Calculated properties

## Pd-Al compound PdAl₂ [Fm3̄m]
r²SCAN results
volume of the unit cell (Z = 4): 205.3 Å³
volume per atom: 17.11 Å³

## AlGa₃As₂Sb₂ [P3m1]
r²SCAN results
volume of the unit cell: 206.2 Å³
number of formula units Z: 1
volume per atom: 25.77 Å³

## Mg₂Ir₂P (magnesium iridium phosphide) [P4/mbm]
r²SCAN results
volume of the unit cell: 160.0 Å³
number of atoms in the cell: 10

## Rb₃TaO₈ (rubidium tantalum oxide) [I4̄2m]
MACE-MPA-0 (machine-learned potential) results
volume of the unit cell (Z = 2): 428.3 Å³
volume per atom: 17.85 Å³

## ordered In₀.₈Al₀.₂As [I4̄]
PBE results
volume of the unit cell (20 atoms): 565.1 Å³
volume per atom: 28.25 Å³

## PdCo2RuGe2 [P-6m2]
PBE results
volume of the unit cell: 80.78 Å³
number of atoms in the cell: 6

## SnGe9 [I-4m2]
vdW-DF-cx results
volume of the unit cell: 493.8 Å³
number of formula units Z: 2

## Mg₂CdHgSe₄ (magnesium cadmium mercury selenide) [I4̄2m]
r²SCAN results
volume of the unit cell: 442.9 Å³
number of formula units Z: 2
volume per atom: 27.68 Å³

## NiPtGeSi [Pmn2₁]
MACE-MPA-0 (machine-learned potential) results
volume of the unit cell (8 atoms): 117.0 Å³

## NaScSe₂O₆ [Pnma]
vdW-DF2 results
volume of the unit cell: 614.0 Å³
number of atoms in the cell: 40

## Hg₂ZnTe₃ (mercury zinc telluride) [Cc]
r²SCAN+rVV10 results
volume of the unit cell (24 atoms): 775.2 Å³

## HfPtSi2 [Pmn21]
PBE results
volume of the unit cell: 125.4 Å³
number of atoms in the cell: 8
volume per atom: 15.67 Å³

## NaNbO₃ (sodium metaniobate) [R3c]
PBEsol results
volume of the unit cell (hexagonal axes): 358.9 Å³
number of formula units Z: 6

## In4P2AsSb [P3m1]
GFN1-xTB (tight binding) results
volume of the unit cell: 229.1 Å³
number of atoms in the cell: 8
volume per atom: 28.64 Å³

## La3Pt3Bi4 [I-43d]
r²SCAN+rVV10 results
volume of the unit cell (Z = 4): 1052 Å³

## Nb₂V₂CN [P3m1]
PET-MAD-S 1.6 (machine-learned potential) results
volume of the unit cell: 73.33 Å³
number of atoms in the cell: 6